Calculated properties

Lu2S2Te (space group Immm) / DFT-r2SCAN / unit cell volume: 281.7 Å³ / number of atoms in the cell: 10
NbTi3N (space group Pm-3m) / DFT-r2SCAN / unit cell volume (Z = 1): 72.62 Å³ / volume per atom: 14.53 Å³
carobbiite (KF) / r2SCANh / unit cell volume (Z = 4): 149.7 Å³ / volume per atom: 18.71 Å³
Al3Ga2Zr (space group P-4m2) / PET-OMat-S (machine-learned potential) / unit cell volume (Z = 1): 109.9 Å³
Rb2CuAsSe4 (space group I-4) / DFT-HSE06 / unit cell volume (16 atoms): 486.6 Å³
Bi4Pt3Th3 (space group I-43d) / DFT-PBE / unit cell volume (40 atoms): 1041 Å³ / volume per atom: 26.03 Å³
La3RhAl3Si2 (space group P-62m) / DFT-r2SCAN / unit cell volume (Z = 1): 199.2 Å³ / volume per atom: 22.13 Å³
KCrTe (space group P4/nmm) / r2SCAN+rVV10 / unit cell volume: 172.7 Å³ / number of atoms in the cell: 6
rhombohedral Sb2Te3 (space group R-3m) / r2SCAN+rVV10 / unit cell volume (hexagonal axes): 492.6 Å³ / number of formula units Z: 3
Na2HfWO6 (space group R-3) / HISS+SOC / unit cell volume (hexagonal axes, Z = 3): 355.3 Å³
GaPb (space group I-4m2) / PET-OMAD-S (machine-learned potential) / unit cell volume: 100.1 Å³ / number of formula units Z: 2
Hg2GeSe4 (space group I-4) / r2SCAN+rVV10 / unit cell volume (14 atoms): 369.6 Å³